DFT results

r2SCAN+rVV10 gives Cs₁₀Po₄S (space group I4/m) a calculated lowest direct bandgap of 1.84 eV and a calculated SOC-corrected band gap of 1.32 eV.

HSE06 predicts that Li₄CoIrO₆ (space group C2) has a calculated lowest direct bandgap of 1.56 eV.

HSE06+D3 gives BiGaO₃ (space group Pcca) a calculated lowest direct bandgap of 3.18 eV, a volumetric mass density of 8.03 g/cm³ and a ΔE vs. competing phases of 13 meV/atom.

r²SCAN predicts that LaZn₃P₃ (space group P6₃/m) has a calculated lowest direct bandgap of 1.19 eV.